Calculated properties

AsBeGeP (space group Cc)
functional: a photovoltaic cell's simulation (drift-diffusion, with HSE06's gap and AMSET on r2SCAN's bands)
η_cell under lamp irradiation: 2.35 %
fill factor (FF) under the lamp: 58 %
short-circuit current per unit incident power under lamp illumination: 144 mA/W
Voc (lamp illumination): 0.28 V

Ba3Bi2O6 (space group I4/mmm)
functional: a photovoltaic cell's simulation (drift-diffusion, with HSE06's gap and AMSET on r2SCAN's bands)
η_cell under lamp irradiation: 1.5 %
fill factor (FF) under the lamp: 38 %
short-circuit current per unit incident power under lamp illumination: 399 mA/W
Voc (lamp illumination): 0.10 V